MnNi4Pd (space group F-43m) by DFT-r2SCAN → energy above hull 105 meV/atom, cohesive energy 4.40 eV/atom, states at Fermi level 0.91 per eV per atom, unenhanced Sommerfeld coefficient 12.84 mJ/(mol K²), density 9.11 g/cm³
Pd15P2 (space group R-3) by DFT-r2SCAN → energy above hull 3 meV/atom, cohesive energy 4.29 eV/atom, states at Fermi level 0.35 per eV per atom, unenhanced Sommerfeld coefficient 13.8 mJ/(mol K²), density 10.83 g/cm³
LaRhP2 (space group R-3m) by DFT-r2SCAN → energy above hull 90 meV/atom, cohesive energy 5.25 eV/atom, states at Fermi level 0.016 per eV per atom, unenhanced Sommerfeld coefficient 0.16 mJ/(mol K²), density 6.74 g/cm³
Fe56Co27B17 amorphous alloy (at.%) by DFT-r2SCAN (remark: a learned potential made the glass) → vibrational entropy at 300 K 3.13 k_B per atom, zero-point energy 46.6 meV/atom
Ba4SrInGa5 (space group P-6m2) by DFT-r2SCAN → energy above hull 18 meV/atom, cohesive energy 2.93 eV/atom, states at Fermi level 0.45 per eV per atom, unenhanced Sommerfeld coefficient 11.7 mJ/(mol K²), density 5.31 g/cm³
Pd12Au3Al (space group P4/mmm) by DFT-r2SCAN → energy above hull 10 meV/atom, cohesive energy 4.15 eV/atom, states at Fermi level 1.01 per eV per atom, unenhanced Sommerfeld coefficient 38.2 mJ/(mol K²), density 12.87 g/cm³, formation energy with spin-orbit coupling -0.210 eV/atom
NiRh2 (space group P4/nmm) by DFT-r2SCAN → energy above hull 34 meV/atom, cohesive energy 5.14 eV/atom, states at Fermi level 1.16 per eV per atom, unenhanced Sommerfeld coefficient 8.22 mJ/(mol K²), density 11.44 g/cm³
La2PoI2 (space group P-3m1) by r2SCAN+rVV10, harmonic → top of the phonon spectrum by r2SCAN 150 cm⁻¹, vibrational entropy at 298 K by r2SCAN 256.5 J/(mol K), frequency of the most imaginary phonon by r2SCAN with dispersion forces (negative, or 0 if there is none) 0 cm⁻¹
WSi (space group P4/nmm) by DFT-r2SCAN → energy above hull 6 meV/atom, cohesive energy 6.55 eV/atom, states at Fermi level 0.19 per eV per atom, unenhanced Sommerfeld coefficient 0.90 mJ/(mol K²), density 12.58 g/cm³, formation energy with spin-orbit coupling -0.213 eV/atom
RuRh6Pd (space group P4/mmm) by DFT-r2SCAN → energy above hull 34 meV/atom, cohesive energy 5.35 eV/atom, states at Fermi level 1.12 per eV per atom, unenhanced Sommerfeld coefficient 21.12 mJ/(mol K²), density 12.39 g/cm³
BaNiSi2 (space group R-3m) by DFT-r2SCAN → energy above hull 41 meV/atom, cohesive energy 4.54 eV/atom, states at Fermi level 0.42 per eV per atom, unenhanced Sommerfeld coefficient 3.92 mJ/(mol K²), density 5.09 g/cm³
Ti3Te4 (space group P63/m) by r2SCAN+rVV10 → energy above hull 12 meV/atom, cohesive energy 4.40 eV/atom, states at Fermi level 0.42 per eV per atom, unenhanced Sommerfeld coefficient 7.00 mJ/(mol K²), density 5.85 g/cm³, formation energy with spin-orbit coupling -0.856 eV/atom